Within PBEsol, hexagonal NbAu2 (P6/mmm) is found to have a cell volume V (3 atoms) of 50.99 Å³.

Within r2SCAN, monoclinic BaBiMgF7 (P21/c) is found to have a unit cell volume of 585.6 Å³, a number of formula units Z of 4 and a volume per atom of 14.64 Å³.

Within PBEsol, cubic MoNbV4 (F-43m) is found to have a unit-cell volume of 343.2 Å³, a number of atoms in the cell of 24 and a volume per atom of 14.30 Å³.

Within PBE+D3(BJ), VSnSe4 (P-3m1) is found to have a unit-cell volume of 134.1 Å³, a number of formula units Z of 1 and a volume per atom of 22.34 Å³.

Within PBE+U, monoclinic Na2Ti7Mn2O19 (C2/m) is found to have a cell volume V (60 atoms) of 704.4 Å³.

rhombohedral Mg2Pt3Si (R-3m) was studied in SevenNet-0 (machine-learned potential), where its conventional cell volume (hexagonal axes) equals 294.0 Å³ and its number of formula units Z equals 3.

orthorhombic Ni2InP (Pmmn) was studied in r2SCAN, where its unit cell volume equals 115.2 Å³, its number of formula units Z equals 2 and its volume per atom equals 14.40 Å³.

Within r2SCAN, orthorhombic NdAgTi2O6 (Pmc21) is found to have a cell volume V of 231.4 Å³, a number of formula units Z of 2 and a volume per atom of 11.57 Å³.

tetragonal RaAtF (P4/nmm) was studied in r2SCAN+rVV10, where its conventional cell volume (6 atoms) equals 192.4 Å³.

Within PET-MAD-S 1.6 (machine-learned potential), tetragonal ZnLa2N2 (I4/mmm) is found to have a cell volume V (10 atoms) of 177.2 Å³ and a volume per atom of 17.72 Å³.

Within PBE, tetragonal BaSr3In2Ta2O12 (I4mm) is found to have a conventional cell volume of 574.3 Å³ and a number of atoms in the cell of 40.

Within r2SCAN, orthorhombic Mn2Fe3Ga3 (Pmmm) is found to have a conventional cell volume (Z = 1) of 103.6 Å³.

Within r2SCAN, tetragonal LiMg2Pd5B2 (P4/mbm) is found to have a unit cell volume of 263.6 Å³ and a number of atoms in the cell of 20.

tetragonal Fe4Co5 (I4/mmm) was studied in MACE-MPA-0 (machine-learned potential), where its volume of the conventional unit cell (Z = 2) equals 208.9 Å³.

trigonal V2Ru (P-3m1) was studied in r2SCAN+D3(BJ), where its cell volume (Z = 1) equals 39.10 Å³.

rhombohedral Be2Hg2Se3Te (R3m) was studied in r2SCAN, where its unit cell volume (hexagonal axes) equals 583.9 Å³ and its number of formula units Z equals 3.